Simulation summary

Q: What does r2SCAN give for Sr2PdTiO6 (I4/m, #87)?
A: The first-neighbor distance r(Ti–O) is 1.94 Å, the first-neighbor distance r(Pd–O) is 1.99 Å and the first-neighbor distance r(Sr–O) is 2.60 Å.

Q: What does r2SCAN+rVV10 give for SiCOH glass (atomic ratio Si:C:O:H = 31:53:10:6, mass density 2.655 g cm⁻³) (remark: a learned potential made the glass; this method failed its lab check; its conductivities tend to be low)?
A: The thermal conductivity at 100 K from Allen-Feldman theory is 0.410 W/(m K), the thermal conductivity at 150 K from Allen-Feldman theory is 0.648 W/(m K), the thermal conductivity at 200 K from Allen-Feldman theory is 0.825 W/(m K), the thermal conductivity at 250 K from Allen-Feldman theory is 0.953 W/(m K), the thermal conductivity at 400 K from Allen-Feldman theory is 1.16 W/(m K) and the thermal conductivity at 500 K from Allen-Feldman theory is 1.23 W/(m K).

Q: What does r2SCAN give for La4CoAu3 (P4/mmm, #123)?
A: The N(EF) including spin-orbit coupling is 0.79 per eV per atom.

Task: estimate the r2SCAN shifted to the HSE06 gap result for Ba3MgTiWO9 (P63mc).
Answer: photon energy hν at the 1 per micron onset of direct absorption 4.59 eV, computed onset energy in excess of the band gap Eg 0.25 eV, photon energy hν at the 10 per micron onset of direct absorption 5.00 eV, α at 589 nm (direct transitions only) 0.00 per μm and ideal PCE at 0.5 μm absorber thickness (direct transitions only) 0.0 %

Task: estimate the HSE06 result for Ca3Si2As4 (10-1) (P21/c, #14) (Si termination above SiAs, from the bulk band edges).
Answer: valence band maximum below the vacuum level 4.5 eV

Task: estimate the HSE06 result for Aurivillius-phase Bi2W2O9 (010) (Pbcn, #60) (2 O termination above 4 O, from the bulk band edges).
Answer: conduction band minimum below the vacuum level 4.5 eV

Q: What does r2SCAN give for K2BaRhO4 (I-4m2, #119)?
A: The magnetic moment per atom is 0.0 Bohr magnetons per atom.

Task: estimate the r2SCAN+rVV10 result for Ni2ScTe3 (P21/m, #11).
Answer: N(EF) including spin-orbit coupling 0.69 per eV per atom